DFT results

According to DFT-PBEsol, InAlPSb (Pmc2_1) has a frequency of the lowest Γ-point optical mode (negative values denote imaginary frequencies) of 33.28 cm-1.
At the DFT-PBEsol level, ScRh2NiB (P4/mmm) ((110) in-plane biaxial strain of +1.5%) shows a frequency of the lowest Γ-point optical mode (negative values denote imaginary frequencies) of 102.6 cm-1.